r²SCAN+rVV10 run on orthorhombic TlCeAgS3 [Cmcm, orthorhombic] finished: E above hull = 0.0 meV per atom, cohesive energy E_c = 4.39 eV per atom, density ρ = 6.21 g/cm3, formation enthalpy with spin-orbit coupling = -1.178 eV per atom
r²SCAN+U run on cubic Cu6MoO8 [Pm-3, cubic] finished: E above hull = 80 meV per atom, density ρ = 6.25 g/cm3
r²SCAN+rVV10 run on orthorhombic Ba4Rh [Cmmm, orthorhombic] finished: E above hull = 0.0 meV per atom, cohesive energy E_c = 3.12 eV per atom, density ρ = 4.28 g/cm3
r²SCAN+rVV10 run on trigonal RbKOsCl6 [P312, trigonal] finished: E above hull = 114 meV per atom, cohesive energy E_c = 3.41 eV per atom, density ρ = 3.04 g/cm3, formation enthalpy with spin-orbit coupling = -1.394 eV per atom
r²SCAN+rVV10 run on trigonal NaBaPuCl6 [P-31c, trigonal] finished: E above hull = 73 meV per atom, cohesive energy E_c = 4.19 eV per atom, density ρ = 3.63 g/cm3, formation enthalpy with spin-orbit coupling = -2.520 eV per atom
DFT (r2SCAN) run on triclinic Ti2ON2 [P1, triclinic] finished: E above hull = 62 meV per atom, cohesive energy E_c = 6.49 eV per atom, density ρ = 4.43 g/cm3
DFT (r2SCAN) run on monoclinic Ba2Cu2O3 [C2/m, monoclinic] finished: E above hull = 41 meV per atom, cohesive energy E_c = 4.75 eV per atom, density ρ = 5.05 g/cm3
DFT (r2SCAN) run on B1 YN finished: E above hull = 0.0 meV per atom, cohesive energy E_c = 6.41 eV per atom, density ρ = 5.83 g/cm3; vs experiment: cohesive energy = 1197 kJ/mol, or 6.203 eV per atom (heats of formation), density = 5.89 g/cm³ (X-ray density)
DFT (r2SCAN) run on tetragonal CsGa3 [I-4m2, tetragonal] finished: E above hull = 0.0 meV per atom, cohesive energy E_c = 2.53 eV per atom, density ρ = 5.46 g/cm3
r²SCAN+U run on 6H-CsNiF3 finished: E above hull = 15 meV per atom, density ρ = 5.38 g/cm3
r²SCAN+rVV10 run on orthorhombic HgZnSe2 [Pna2_1, orthorhombic] finished: E above hull = 20 meV per atom, cohesive energy E_c = 2.48 eV per atom, density ρ = 6.92 g/cm3, formation enthalpy with spin-orbit coupling = -0.527 eV per atom
DFT (r2SCAN) run on trigonal NaLaCdF6 [P3, trigonal] finished: E above hull = 12 meV per atom, cohesive energy E_c = 4.74 eV per atom, density ρ = 5.47 g/cm3